Calculated properties

With r²SCAN+rVV10, we obtain for C₃H₆N₂O₂S (space group P2₁/c) an electron density of states mass of 2.6 m_e, an effective density of conduction states at 300 K of 1.1e+20 per cm³, a distance to the next conduction band of 0.02 eV, a hole mass of 7.2 m_e, a hole density of states mass of 8.2 m_e and an effective density of valence states at 300 K of 5.9e+20 per cm³.
Calculations on C₁₂H₉Cl₄NO (space group P1̄) with r²SCAN+rVV10 yield an electron density of states mass of 12 m_e, an effective density of conduction states at 300 K of 1.1e+21 per cm³, a distance to the next conduction band of 0.19 eV, a hole mass of 37 m_e, a hole density of states mass of 13 m_e and an effective density of valence states at 300 K of 1.2e+21 per cm³.
Calculations on BiTl₂KBr₆ (space group R3) with r²SCAN+rVV10 yield an electron density of states mass of 1.4 m_e, an effective density of conduction states at 300 K of 4.1e+19 per cm³, a distance to the next conduction band of 0.45 eV, a hole mass of 3.7 m_e, a hole density of states mass of 3.6 m_e and an effective density of valence states at 300 K of 1.7e+20 per cm³.
Calculations on YRhH6 (space group R-3m) with r2SCAN yield an electron density of states mass of 2.4 m_e, an effective density of conduction states at 300 K of 9.3e+19 per cm³, a distance to the next conduction band of 2.07 eV, a hole mass of 0.30 m_e, a hole density of states mass of 0.55 m_e and an effective density of valence states at 300 K of 1e+19 per cm³.